According to r2SCAN meta-GGA, ordered Sn0.25Ge0.75O2 (space group Immm, #71) has a shear modulus of 125 GPa and a Young's modulus E of 319 GPa. At the r2SCAN meta-GGA level, Sc2Ru3Si (space group P63/mmc, #194) shows a shear modulus of 60 GPa and a Young's modulus E of 163 GPa. At the r2SCAN meta-GGA level, CuFeCr4S8 (space group F-43m) shows a shear modulus of 46.1 GPa, a Young's modulus E of 119 GPa, a Poisson's ratio σ of 0.29, a ρ_calc of 3.99 g cm⁻³, a bulk modulus of 94.9 GPa and a universal anisotropy index (5G_V/GR + KV/KR − 6) of 0.05. According to r2SCAN meta-GGA, Fe13Ag3 (space group P4/mmm, #123) has a shear modulus of 46 GPa and a Young's modulus E of 126 GPa. At the r2SCAN meta-GGA level, MnFeSi2 (space group P21) shows a shear modulus of 118 GPa, a Young's modulus E of 294 GPa, a Poisson's ratio σ of 0.25, a ρ_calc of 6.11 g cm⁻³, a bulk modulus of 193 GPa and a universal anisotropy index (5G_V/GR + KV/KR − 6) of 0.03. At the r2SCAN meta-GGA level, LaInIrO6 (space group P-31c) shows a shear modulus of 45.6 GPa, a Young's modulus E of 123 GPa, a Poisson's ratio σ of 0.34, a ρ_calc of 7.01 g cm⁻³, a bulk modulus of 124 GPa and a universal anisotropy index (5G_V/GR + KV/KR − 6) of 0.72. At the r2SCAN meta-GGA level, VWMnCo9 (space group R3m) shows a shear modulus of 61 GPa and a Young's modulus E of 167 GPa. According to r2SCAN+rVV10, ThMnPo3 (space group Cmcm, #63) has a shear modulus of 24 GPa and a Young's modulus E of 64 GPa. At the r2SCAN+rVV10 level, C5H11CuNO7S (space group P21, #4) shows a shear modulus of 7.5 GPa, a Young's modulus E of 20.3 GPa, a Poisson's ratio σ of 0.35, a ρ_calc of 2.09 g cm⁻³, a bulk modulus of 22.2 GPa and a universal anisotropy index (5G_V/GR + KV/KR − 6) of 2.4. According to r2SCAN meta-GGA, Ca2Co2RhIr2B4 (space group Fmmm, #69) has a shear modulus of 84.3 GPa, a Young's modulus E of 219 GPa, a Poisson's ratio σ of 0.30, a ρ_calc of 8.43 g cm⁻³, a bulk modulus of 179 GPa and a universal anisotropy index (5G_V/GR + KV/KR − 6) of 0.39. According to r2SCAN+rVV10, CaPb2WO6 (space group P21/c, #14) has a shear modulus of 31 GPa and a Young's modulus E of 87 GPa. According to r2SCAN+rVV10, MgZr4Te8 (space group C2/m) has a shear modulus of 26.9 GPa, a Young's modulus E of 65.9 GPa, a Poisson's ratio σ of 0.22, a ρ_calc of 6.13 g cm⁻³, a bulk modulus of 38.8 GPa and a universal anisotropy index (5G_V/GR + KV/KR − 6) of 0.38. At the r2SCAN meta-GGA level, BiP5 (space group P21/m, #11) shows a shear modulus of 31.4 GPa, a Young's modulus E of 76.9 GPa, a Poisson's ratio σ of 0.23, a ρ_calc of 4.54 g cm⁻³, a bulk modulus of 43.3 GPa and a universal anisotropy index (5G_V/GR + KV/KR − 6) of 0.98. According to r2SCAN meta-GGA, Mg2Pt5Cu (space group I4/mmm, #139) has a shear modulus of 82.2 GPa, a Young's modulus E of 216 GPa, a Poisson's ratio σ of 0.31, a ρ_calc of 15.2 g cm⁻³, a bulk modulus of 191 GPa and a universal anisotropy index (5G_V/GR + KV/KR − 6) of 0.65. According to r2SCAN meta-GGA, ScFe4Sn6 (space group I-42m, #121) has a shear modulus of 28.7 GPa, a Young's modulus E of 76.3 GPa, a Poisson's ratio σ of 0.33, a ρ_calc of 7.39 g cm⁻³, a bulk modulus of 75.6 GPa and a universal anisotropy index (5G_V/GR + KV/KR − 6) of 1.2. According to r2SCAN meta-GGA, Sr2PdCu3Ga4 (space group P-4m2, #115) has a shear modulus of 26.5 GPa, a Young's modulus E of 70.6 GPa, a Poisson's ratio σ of 0.33, a ρ_calc of 6.55 g cm⁻³, a bulk modulus of 71.0 GPa and a universal anisotropy index (5G_V/GR + KV/KR − 6) of 1.1.